formula	Sommerfeld coefficient (measured) [mJ/(mol K²)]
CeIn3 (Pm-3m, AuCu3 type, low-temperature value, ordered state)	140